| compound | symmetry | system | theory | remark | result |
|---|---|---|---|---|---|
| LaZn3N3 | P63/mmc | - | r²SCAN | - | electron occupation of the 2p subshell per nitrogen atom 4.5; occupied N 2p band center relative to the valence band maximum -2.70 eV |
| NiPd2Au | P4/mmm | - | GGA-PBEsol | - | ρ_calc 13.68 g cm⁻³; total density of states (TDOS) at EF 1.41 per eV per atom |
| rhombohedral AlZn3Sc4 (11-20) | R-3m | 4.7 Å film | HSE | - | calculated Eg 0.0 eV |
| trigonal ZnIrKH6 | P312 | - | r²SCAN | - | average QTAIM atomic volume of K 22.3 Å^3; average QTAIM atomic volume of Ir 20.4 Å^3; average QTAIM atomic volume of Zn 12.8 Å^3; average QTAIM atomic volume of H 8.2 Å^3 |
| orthorhombic CaSrSi | Pnma | Ca vacancy defect (Vac_Ca) | r2SCAN with HSE06 band edges | further charges may be stable | N_unpaired (q = +3) 1; N_unpaired (q = -2) 0.00 |
| LaAsO3 | P21/m | at 300 K | r²SCAN | - | 50% thermal conductivity accumulation frequency 71 1/cm; 90% thermal conductivity accumulation frequency 417 1/cm |
| a-Hf18.18Si18.18N18.18O45.45 (at.%) | - | La on the Hf site (La_Hf) | HSE | this method missed its lab check in oxides; a learned potential made the glass | std. dev. over sites, vertical level vs. VBM, 0 → -1 0.15 eV |
| GaAl3As3Sb | P3m1 | (11-20) surface, 8.2 Å film | HISS | doubtful: it includes the strain energy of another functional's geometry | γ_surf 0.7 J/m^2 |